With r²SCAN, we obtain for hexagonal In3Pt2PdSc3 (space group No. 189) a mean interband ε″ (800–2500 nm) of 24.
Calculations on tetragonal AuAgPdSc (space group No. 119) with r²SCAN yield a mean interband ε″ (800–2500 nm) of 24.
With r²SCAN, we obtain for monoclinic Ir2RuLa5 (space group No. 8) a mean interband ε″ (800–2500 nm) of 32.
Calculations on tetragonal Al4RhLaGe2 (space group No. 123) with r²SCAN yield a mean interband ε″ (800–2500 nm) of 28.
With r²SCAN, we obtain for orthorhombic Pt3Ti2Si4 (space group No. 64) a mean interband ε″ (800–2500 nm) of 30.
Calculations on hexagonal Be2Gd2GeSi (space group No. 187) with r²SCAN yield a mean interband ε″ (800–2500 nm) of 6.2.
With r²SCAN, we obtain for tetragonal Al3CaSi (space group No. 107) a mean interband ε″ (800–2500 nm) of 20.
With r²SCAN, we obtain for monoclinic IrNiLa (space group No. 12) a mean interband ε″ (800–2500 nm) of 41.